compound & symmetry & method & result \\
\hline
LiHgBi & Pnma & r2SCAN+D4 & unit cell volume (12 atoms) 317.0 Å³; volume per atom 26.42 Å³ \\
FePt3Cu & C2/c & r2SCAN meta-GGA & cell volume (Z = 4) 282.0 Å³; volume per atom 14.10 Å³ \\